Calculated properties

Calculations on ZnAuCaSr (Amm2, #38) with r2SCAN meta-GGA yield a reflectance at a wavelength of 450 nm of 50 %, a reflectance at a wavelength of 550 nm of 61 %, a reflectance at a wavelength of 633 nm of 70 % and a reflectance at a wavelength of 650 nm of 71 %. Calculations on Rb2KBiBr6 (P21/c) with r2SCAN+rVV10 yield a hole mass 4° off the c-axis of 5.5 m₀, a hole effective mass mh* at 4° from the (100) normal of 6.0 m₀ and a hole effective mass along [010] of 8.9 m₀. Calculations on WCrYO6 (Pna2_1, #33) (300 K) with r2SCAN+U yield a percentage ratio of third-order to harmonic forces under classical thermal sampling of 14, a Γ_4ph as a percentage of Γ_total for heat-carrying phonons of 2 and a percent of lattice heat conduction due to interband phonon tunneling of 5. Calculations on PdNiTi2Ge2 (Pm, #6) with r2SCAN meta-GGA yield a ΔEf of -0.69 eV atom⁻¹. With r2SCAN+rVV10, we obtain for a (100) slab of In4SbSe3 (I4/mmm, #139) a work function φ of 4.32 eV. With r2SCAN+U, we obtain for PdCuO2 (Pmna, #53) a largest local moment of 0.61 μB, a saturation magnetization of 0.00 T and an energy change from FM to the most stable non-FM ordering of -30 meV per magnetic atom. Calculations on the (110) surface of Cd6BeNiCr16S32 (Cm) with r2SCAN meta-GGA (remark: may be polar) yield a γ_surf of 0.98 J/m2. With MACE-MPA-0 (machine-learned potential), we obtain for V3Ti (P4/mmm, #123) an elastic constant C11 of 146.0 GPa, an elastic constant C12 of 130.9 GPa, an elastic constant C13 of 108.7 GPa, an elastic constant C33 of 181.4 GPa and an elastic constant C44 of -0.80 GPa. Calculations on electrons in BaSr2Sb2 (P-3m1) with HSE06+SOC yield a Seebeck coefficient at 600 K and a carrier concentration of 1e+18 cm⁻³ of -621 uV/K, a Seebeck coefficient at 600 K and a carrier concentration of 1e+19 cm⁻³ of -423 uV/K, a Seebeck coefficient at 600 K and a carrier concentration of 1e+20 cm⁻³ of -233 uV/K and a Seebeck coefficient at 600 K and a carrier concentration of 1e+21 cm⁻³ of -88 uV/K. With r2SCAN+rVV10, we obtain for AmLiFr2I6 (Fm-3m, #225) a magnetic moment at the Am site of 6.02 μB and a magnetic moment at the I site of -0.03 μB. With r2SCAN meta-GGA, we obtain for HfCoKS3 (P2_1/m, #11) a mean atomic spin moment of cobalt including its induced spin density of 2 μB. With r2SCAN shifted to the HSE06 gap, we obtain for Eu3BiO7 (P-1) a refractive index at 589 nm at 9° to the c axis of 2.26, a principal refractive index at 589 nm approximately along b* of 2.36 and a refractive index at 589 nm in a direction 11° from the a axis of 2.38. With r2SCAN+rVV10 shifted to the HSE06 gap, we obtain for Pb3Se2Cl2 (C2/m, #12) a refractive index at 589 nm at 22° to the c axis of 2.84, a refractive index at 589 nm in a direction 18° from the a axis of 3.48 and an index of refraction for b-polarized light (589 nm) of 3.72. With r2SCAN meta-GGA, we obtain for Sc5Cu5O13 (P1, #1) a formation energy relative to the convex hull of 59 meV atom⁻¹, a cohesive energy of the solid of 5.70 eV atom⁻¹ and a ρ of 4.69 g/cc. Calculations on a (001) slab of Nb2LaNaO7 (I-4m2, #119) with r2SCAN meta-GGA yield a surface ionization potential of 4.17 eV. Calculations on SnAg3Ca4 (Pmm2, #25) with r2SCAN meta-GGA yield a ΔEf of -0.41 eV atom⁻¹.